Calculated properties

marcasite-type FeSe$_{2}$ (Pnnm), at p = 8 GPa | GLLB-SC | theoretical smallest direct gap 1.625 eV
LiIrSn4 (I4/mcm) | DFT-r2SCAN | EFG V$_{zz}$ (Li) -0.16 ×10²¹ V/m² | quadrupole asymmetry parameter for lithium 0.00 | magnitude of e²qQ/h at the Li site 0.157 MHz | maximum lithium nuclear quadrupole resonance (NQR) frequency 0.078 MHz | EFG V$_{zz}$ (Sn) -7.06 ×10²¹ V/m² | quadrupole asymmetry parameter for tin 0.88